Formula; Functional; Remark; Result
1L-SnSe supported on tungsten(110); r2SCAN+rVV10; the sheet didn't stay whole; "unrelaxed work of separation 3.58 J/m²; work function of the contact 4.97 eV; change of vacuum level on adding the sheet 0.209 eV"
1L-MoS2 supported on ruthenium(11-20); r2SCAN+rVV10; the sheet didn't stay whole; "unrelaxed work of separation 2.23 J/m²; spacing 1.94 Å; work function of the contact 4.45 eV; change of vacuum level on adding the sheet 0.612 eV"
1L-MoSSe (Se side down) supported on arsenic(0001); r2SCAN+rVV10; -; "unrelaxed work of separation 0.270 J/m²; spacing 3.471 Å; work function of the contact 4.358 eV; change of vacuum level on adding the sheet 0.699 eV"
1L-GaSe supported on vanadium diselenide; r2SCAN+rVV10; -; "unrelaxed work of separation 0.247 J/m²; spacing 3.52 Å; work function of the contact 5.22 eV; change of vacuum level on adding the sheet -0.159 eV"
1L-InSe supported on aluminum(110); r2SCAN+rVV10; -; "unrelaxed work of separation 0.453 J/m²; spacing 2.70 Å; work function of the contact 4.07 eV"
1L-PbI2 supported on copper(110); r2SCAN+rVV10; -; "unrelaxed work of separation 0.509 J/m²; spacing 2.53 Å; work function of the contact 4.45 eV; change of vacuum level on adding the sheet -0.578 eV"
1L-InSe supported on platinum(110); r2SCAN+rVV10; -; "unrelaxed work of separation 1.279 J/m²; spacing 2.218 Å; work function of the contact 5.342 eV; change of vacuum level on adding the sheet -0.634 eV"
monolayer ZrS3 on TiN(110); r2SCAN+rVV10; the sheet didn't stay whole; "unrelaxed work of separation 2.71 J/m²; spacing 2.32 Å; work function of the contact 3.05 eV; change of vacuum level on adding the sheet 1.94 eV"
1L-WS2 supported on titanium nitride (100); r2SCAN+rVV10; -; "unrelaxed work of separation 0.620 J/m²; spacing 2.987 Å; work function of the contact 2.891 eV; change of vacuum level on adding the sheet 1.092 eV"
monolayer WSSe (Se side down) on NiSi2(111); r2SCAN+rVV10; -; "unrelaxed work of separation 0.366 J/m²; spacing 3.25 Å; work function of the contact 4.55 eV; change of vacuum level on adding the sheet 0.528 eV"
1L-ZrSe2 supported on antimony(0001); r2SCAN+rVV10; -; "unrelaxed work of separation 0.264 J/m²; spacing 3.296 Å; work function of the contact 4.428 eV; change of vacuum level on adding the sheet 0.709 eV"
1L-MoSe2 supported on ruthenium(0001); r2SCAN+rVV10; -; "unrelaxed work of separation 1.49 J/m²; spacing 2.40 Å; work function of the contact 5.07 eV; change of vacuum level on adding the sheet -0.492 eV"
1L-PdS2 supported on dicalcium nitride; r2SCAN+rVV10; the sheet didn't stay whole; "unrelaxed work of separation 2.195 J/m²; spacing 2.431 Å; work function of the contact 3.588 eV; change of vacuum level on adding the sheet 0.901 eV"
1L-phosphorene supported on niobium disulfide; r2SCAN+rVV10; -; "unrelaxed work of separation 0.348 J/m²; spacing 3.282 Å; work function of the contact 6.255 eV; change of vacuum level on adding the sheet -0.952 eV"
monolayer SnSe on CuZn(110); r2SCAN+rVV10; -; "unrelaxed work of separation 0.967 J/m²; spacing 2.583 Å; work function of the contact 4.799 eV; change of vacuum level on adding the sheet -0.535 eV"
monolayer GaS on Ag(110); r2SCAN+rVV10; -; "unrelaxed work of separation 0.509 J/m²; spacing 2.56 Å; work function of the contact 4.15 eV"